DFT results

Within DFT-r2SCAN, KAg₂CuSe₂ (C2/m, monoclinic) is found to have a quadrupole coupling size (Cu) of 38.9 MHz and a highest NQR line (Cu) of 19.7 MHz.
Within DFT-HSE06, SrLaBi₂S₆(011) surface (P2₁/c, monoclinic) (S termination above S and Bi, from the bulk band edges) is found to have a surface ionization energy of 5.35 eV.
Within DFT-r2SCAN, PrNd₂Pm₃N₆ (C2/m, monoclinic) (remark: 4f levels left out) is found to have an energy above hull of 1 meV/atom and a density of 7.73 g/cm³.
La₂MnPt₃As₄ (P-4m2, tetragonal) was studied in DFT-r2SCAN, where its nearest neighbours (Pt–As) equals 2.51 Å, its nearest neighbours (Mn–As) equals 2.59 Å and its nearest neighbours (La–As) equals 3.31 Å.
C₁₀H₁₄O₄ (C2, monoclinic) was studied in r2SCAN+rVV10, where its energy above hull equals 200 meV/atom, its cohesive energy equals 4.65 eV/atom and its density equals 1.51 g/cm³.
Within DFT-r2SCAN, BaPt2GaSi (P4/nmm) is found to have an interband ε2 (0.5 eV) of 76, an interband ε2 (0.75 eV) of 48, an interband ε2 (1 eV) of 36, an interband ε2 (1.25 eV) of 27, an interband ε2 (1.5 eV) of 17 and an interband ε2 (2 eV) of 12.
Within r2SCAN+rVV10, V₃MoS₈ (Cm, monoclinic) (temperature: 300 K) (remark: metallic, and in good metals electrons carry most of the heat; the lattice part leaves out scattering by electrons, so may be too high) is found to have a lattice thermal conductivity (a) of 2.0 W/(m K), a lattice thermal conductivity (b) of 56 W/(m K) and a lattice thermal conductivity (c) of 46 W/(m K).
Within r2SCAN+rVV10, cubic TiN (100) covered by CsCl-type NdZn (110), lattice match 2 is found to have a work of separation of 1.80 J/m², a shortest distance across of 2.13 Å and a contact potential of 0.584 eV.
Within DFT-r2SCAN, β-osmium tetraphosphide is found to have an elastic constant (C24) of 1.5 GPa, an elastic constant (C25) of 6.3 GPa, an elastic constant (C26) of -18.4 GPa, an elastic constant (C34) of 8.9 GPa, an elastic constant (C35) of -1.1 GPa and an elastic constant (C36) of 23.5 GPa.
Within DFT-PBEsol, Li2PbGeSe3S (Cm) is found to have an electron effective mass of 0.35 m_e.
Within r2SCAN+rVV10, C₁₂H₁₅NO₄ (P-1, triclinic) is found to have a bulk over shear modulus of 2.18, a longitudinal sound speed of 3.51 km/s, a transverse sound speed of 1.87 km/s, a mean sound speed of 2.09 km/s, a Debye temperature of 306 K and a minimum lattice thermal conductivity of 0.97 W/(m K).
Within DFT-r2SCAN, Pt3AlSi5 (C2/c) is found to have a reflectance (450 nm) of 34 %, a reflectance (550 nm) of 34 %, a reflectance (633 nm) of 43 % and a reflectance (650 nm) of 45 %.
YV6Sn6 (P6/mmm) was studied in r2SCAN+rVV10, where its shear modulus equals 91.5 GPa and its Young's modulus equals 223 GPa.
Within DFT-r2SCAN, CoSF (P2/m, monoclinic) is found to have a mean Bader basin volume (Co) of 9.8 Å³, a mean Bader basin volume (S) of 18.2 Å³ and a mean Bader basin volume (F) of 12.2 Å³.
Sc2Ru5B2As (P4/mbm) was studied in DFT-r2SCAN, where its mean Bader charge (Sc) equals 1.58 e, its mean Bader charge (Ru) equals -0.45 e, its mean Bader charge (B) equals -0.35 e and its mean Bader charge (As) equals -0.23 e.
CaLaZnSi₃ (Fmmm, orthorhombic) was studied in DFT-r2SCAN, where its electrons per atom (filled shells, La 5d) equals 2.5, its band centre from the Fermi level (filled shells, La 5d) equals -2.47 eV, its electrons per atom (filled shells, La 4f) equals 0.2, its band centre from the Fermi level (filled shells, La 4f) equals -2.07 eV, its electrons per atom (filled shells, Zn 3d) equals 9.9 and its band centre from the Fermi level (filled shells, Zn 3d) equals -8.18 eV.
PdBi₃ (Im-3, cubic) was studied in r2SCAN+rVV10, where its field gradient Vzz (Bi) equals -14.4 ×10²¹ V/m², its field gradient's asymmetry (Bi) equals 0.78, its quadrupole coupling size (Bi) equals 147 MHz and its highest NQR line (Bi) equals 23.2 MHz.
Na on Cu's site next to interstitial H in Cu2O (Pn-3m) was studied in DFT-HSE06 (remark: Na_Cu–H_i(-1) is lower with its parts further apart; the host may rearrange around H_i(-1)), where its binding energy (positive if they attract) (Na_Cu(0) + H_i(-1) → Na_Cu–H_i(-1)) equals 0.15 eV.
Within DFT (LDA), Ca₃PtAl₃Sn₂(10-10) surface (P-62m, hexagonal) (18.8-Å-thick slab) (remark: doubtful: it includes the strain energy of another functional's geometry) is found to have a surface energy of 1.05 J/m2.
BaSrCaSeO6 (F-43m) was studied in DFT-r2SCAN, where its largest longitudinal e equals 0.99 C/m², its largest longitudinal d equals 8.2 pC/N, its largest shear d equals 14.3 pC/N, its size of hydrostatic d equals 0.0 pC/N, its largest longitudinal g equals 46.5 mV m/N and its largest thickness coupling k2 equals 2.8 %.
Ti3Mn (Immm) was studied in DFT (LDA), where its volume equals 14.2 Å³/atom.
Sc₄NSe₂S (P2/m, monoclinic) was studied in DFT-r2SCAN, where its resistivity times mean free path along worst axis equals 50.2 ×10⁻¹⁶ Ω m².
Within DD-RSH-CAM, CaMg₅Se₆ (C2/m, monoclinic) (under 2 GPa pressure) is found to have a calculated smallest direct gap of 3.893 eV.
Within r2SCAN+U, the (11-1) surface of Fe2O(SO4)2 (C2/m) (ending in O (out of OS) over O, S (out of OS) and O) is found to have an outer atoms move out from slab middle (O) of 0.01 Å.
Within DFT-r2SCAN, Pd₂PtCu₆ (C2/m, monoclinic) is found to have a shear modulus of 52.0 GPa, a Young's modulus of 142 GPa, a Poisson ratio of 0.37, a density of 11.4 g/cm³, a hydrostatic bulk modulus of 179 GPa and a universal anisotropy index of 1.7.
SrAg2PbCl6 (R-3) was studied in r2SCAN+rVV10, where its calculated band gap equals 3.65 eV.
Within DFT-PBEsol, Fe₅Co₄Al (Amm2, orthorhombic) is found to have a phonon-limited resistivity at 300 K along the best direction of 5.06 μΩ cm, a mean spin polarisation of a current that phonons alone scatter of 87 %, a size of the mean spin polarisation of a current that phonons alone scatter of 87 % and a largest spin polarisation along any direction of a current that phonons alone scatter of 97 %.
β-W (100) on top of cubic MgS (100) was studied in r2SCAN+rVV10 with HSE06 band edges (remark: this method failed a lab check: a barrier's change between two metals on one substrate), where its electron barrier equals 1.34 eV and its hole barrier equals 2.50 eV.
Within DFT-r2SCAN, AgInCr₄Se₈(110) surface (F-43m, cubic) (Cr termination above 2 Se) is found to have a work function of 4.77 eV.
Ni₂Cu₄SnSb₇ (Pm, monoclinic) was studied in PET-OMat-S (machine-learned potential) (remark: doubtful: the cell and its end members may not have kept one structure), where its energy of mixing from NiCu2Sn4 and NiCu2Sb4 in the R-3m structure equals 27.79 meV/atom.
Within DFT-r2SCAN, Rb₂NpTa₃O₁₂ (R-3m, rhombohedral) is found to have an electron density of states mass of 38 m_e, an effective density of conduction states at 300 K of 6e+21 per cm³, a distance to the next conduction band of 0.56 eV, a hole mass of 2.9 m_e, a hole density of states mass of 11 m_e and an effective density of valence states at 300 K of 9.4e+20 per cm³.
Zr₅TaRu₈Ga₂ (P2/m, monoclinic) ((100) biaxial strain, ε = +0.8%) was studied in DFT-r2SCAN, where its density of states within about 0.4 eV of the Fermi level equals 0.285 states/eV per atom, its energy relative to the unstrained cell equals 2.121 meV/atom and its mean in-plane stress, positive in tension equals 2.586 GPa.